Calculated properties

| formula | symmetry | theory | atomic volume [A^3/atom] |
|---|---|---|---|
| C10H18N4O6 | P-1 | r2SCAN+rVV10 | 8 |
| Y3Ag3ZrTe8 | R-3m | r2SCAN+rVV10 | 30 |